With GGA-PBEsol, we obtain for a sheet of TaS2 (-2.4% uniaxial strain in its plane, at right angles to a shortest lattice vector) an average DOS within approximately ±0.2 eV of the Fermi level of 0.734 states/eV per atom, a strain energy of 6.110 meV/atom and a uniaxial membrane stress (negative in compression) of -2.561 N/m.
Calculations on rhombohedral TlInTe$_{2}$ in R3m with r2SCAN+rVV10 yield a computed smallest direct band-gap energy E$_{g}$,dir of 0.73 eV.
Calculations on orthorhombic Sr$_{2}$MgPt$_{2}$Al in Ibam with r²SCAN yield a volume of 24.0 A^3/atom.
With r2SCAN+rVV10, we obtain for K3La2SmTe6 in C2/m (remark: 4f levels left out) an E$_{hull}$ of 2 meV/atom, a theoretical density of 4.83 g/cm3 and a SOC-corrected formation energy of -1.706 eV/atom.
With HSE, we obtain for orthorhombic SrTeSe$_{2}$ in Pmn2$_{1}$ a high-frequency relative permittivity of 8.86, an optical refractive index of 2.98, an optical birefringence of 1.220, a sub-bandgap reflectance of 0.247 and a clamped-ion polarisability of 21.7 Å³ per formula unit.
Calculations on tetragonal LaRhPtIn$_{2}$ in P4/nmm with r²SCAN yield a minimum platinum–indium bond distance d$_{min}$ of 2.62 angstrom, a minimum rhodium–indium bond distance d$_{min}$ of 2.62 angstrom and a minimum lanthanum–rhodium bond distance d$_{min}$ of 3.39 angstrom.
With r2SCAN + SOC, we obtain for rhombohedral ScFe$_{3}$Co$_{8}$Ga$_{4}$ in R$\bar{3}$m a μ$_{orb}$ of Sc (spins ∥ c) of -0.002 μB.
With r2SCAN+rVV10, we obtain for trigonal SrHgTc$_{2}$O$_{8}$ in P$\bar{3}$m1 an average electron effective mass of 2.00 mₑ.